DFT results

CuAuF4 (space group No. 2) / DFT (r2SCAN) / isochoric heat capacity (50 K) 37.8 J/(mol K) / isochoric heat capacity (100 K) 73.8 J/(mol K) / isochoric heat capacity (200 K) 114.6 J/(mol K) / isochoric heat capacity (298 K) 130.8 J/(mol K) / isochoric heat capacity (600 K) 144.6 J/(mol K) / isochoric heat capacity (1000 K) 147.6 J/(mol K)
Cu2HgSiSe3S (space group Cm) / DFT (r2SCAN) / isochoric heat capacity (50 K) 72.0 J/(mol K) / isochoric heat capacity (100 K) 127.2 J/(mol K) / isochoric heat capacity (200 K) 170.4 J/(mol K) / isochoric heat capacity (298 K) 184.8 J/(mol K) / isochoric heat capacity (600 K) 195.2 J/(mol K) / isochoric heat capacity (1000 K) 198.4 J/(mol K)